La4AgGeN [Cmcm] | DFT (r2SCAN) | V_zz(Ag): 21.6 ×10²¹ V/m² | silver electric field gradient (EFG) asymmetry parameter: 0.04 | V_zz(Ge): -3.31 ×10²¹ V/m² | germanium electric field gradient (EFG) asymmetry parameter: 0.23 | Ge NQCC (absolute value): 15.7 MHz | position of the highest-frequency peak in the germanium NQR spectrum: 2.60 MHz